Calculated properties

Crystal & Symmetry & Functional & Result \\
\hline
PdMg & P4/mmm & r2SCAN meta-GGA & volume of the conventional unit cell (Z = 1) 31.34 Å³; volume per atom 15.67 Å³ \\
CeLi2N2 & P-3m1 & PET-OMat-S (machine-learned potential) & volume of the conventional unit cell (5 atoms) 60.82 Å³; volume per atom 12.16 Å³ \\
SnSi7C2Ge6 & Imm2 & SG4 & volume of the conventional unit cell 583.4 Å³; number of atoms in the cell 32 \\
La2O2Se & P-3m1 & HSE06 hybrid DFT & volume of the conventional unit cell (5 atoms) 102.9 Å³ \\
AlB2N3 & P-3m1 & rev-vdW-DF2 & volume of the conventional unit cell 130.8 Å³; number of atoms in the cell 12; volume per atom 10.90 Å³ \\
NaIrTe2 & P63/mmc & DFT (PBEsol) & volume of the conventional unit cell (8 atoms) 205.7 Å³ \\
MnAg2Cs2Te4 & C222 & r2SCAN meta-GGA & volume of the conventional unit cell (18 atoms) 643.3 Å³ \\
Ge4Te3S & R3m & r2SCAN+rVV10 & volume of the conventional unit cell (hexagonal axes, 24 atoms) 609.4 Å³ \\
Co & Fm-3m & r2SCAN-L & volume of the conventional unit cell (4 atoms) 42.90 Å³; volume per atom 10.73 Å³ \\
Li3SrCaPN4 & P21 & HSE06 hybrid DFT & volume of the conventional unit cell (Z = 2) 242.2 Å³ \\
MoCrNb & P3m1 & DFT (PBEsol) & volume of the conventional unit cell (Z = 1) 44.05 Å³; volume per atom 14.68 Å³ \\
VLiHP3O10 & Pca21 & r2SCAN+U+rVV10 & volume of the conventional unit cell 810.9 Å³; number of formula units Z 4 \\